DFT (r2SCAN) run on Sc4RhAl in F-43m finished: 3d-projected local density of states at the Fermi level per eV per scandium atom = 0.86, 4d-projected local density of states at the Fermi level per eV per rhodium atom = 0.16, 3p-projected local density of states at the Fermi level per eV per aluminum atom = 0.21